DFT results

Formula	Space group	Functional	Result
BaSrCa2Ag4	R-3m	r2SCAN meta-GGA	E_hull 73 meV/atom; atomization energy per atom 2.65 eV per atom; electronic density of states at the Fermi level N(EF) 0.78 per eV per atom; unenhanced Sommerfeld coefficient γ 14.64 mJ/(mol K²); density ρ 5.34 g/cm^3
Tm2Mn12P7	P-6, #174	r2SCAN meta-GGA	E_hull 0.0 meV/atom; electronic density of states at the Fermi level N(EF) 0.55 per eV per atom; unenhanced Sommerfeld coefficient γ 27.1 mJ/(mol K²); density ρ 6.93 g/cm^3; net moment of the non-4f electrons 0.00 μB per formula unit
MgZrNiZn	F-43m	r2SCAN meta-GGA	E_hull 47 meV/atom; atomization energy per atom 3.67 eV per atom; electronic density of states at the Fermi level N(EF) 0.48 per eV per atom; unenhanced Sommerfeld coefficient γ 4.56 mJ/(mol K²); density ρ 6.20 g/cm^3
Cr21Fe2C6	Fm-3m, #225	r2SCAN meta-GGA	E_hull 119 meV/atom; atomization energy per atom 4.31 eV per atom; electronic density of states at the Fermi level N(EF) 0.61 per eV per atom; unenhanced Sommerfeld coefficient γ 41.8 mJ/(mol K²); density ρ 7.20 g/cm^3
NiCu3	P-6m2, #187	r2SCAN meta-GGA	E_hull 29 meV/atom; atomization energy per atom 4.05 eV per atom; electronic density of states at the Fermi level N(EF) 0.45 per eV per atom; unenhanced Sommerfeld coefficient γ 4.28 mJ/(mol K²); density ρ 9.28 g/cm^3
Ca2Ni3Ga2	C2/m, #12	r2SCAN meta-GGA	E_hull 83 meV/atom; atomization energy per atom 3.74 eV per atom; electronic density of states at the Fermi level N(EF) 0.53 per eV per atom; unenhanced Sommerfeld coefficient γ 8.82 mJ/(mol K²); density ρ 5.24 g/cm^3
MnRuIrGa	F-43m, #216	r2SCAN meta-GGA	E_hull 0.0 meV/atom; atomization energy per atom 5.32 eV per atom; electronic density of states at the Fermi level N(EF) 0.51 per eV per atom; unenhanced Sommerfeld coefficient γ 4.80 mJ/(mol K²); density ρ 12.82 g/cm^3; formation energy per atom including spin-orbit coupling -0.444 eV per atom
Cs3SrNp2O9	P-3m1, #164	r2SCAN meta-GGA	E_hull 76 meV/atom; atomization energy per atom 5.23 eV per atom; electronic density of states at the Fermi level N(EF) 0.74 per eV per atom; unenhanced Sommerfeld coefficient γ 26.4 mJ/(mol K²); density ρ 6.90 g/cm^3; formation energy per atom including spin-orbit coupling -2.733 eV per atom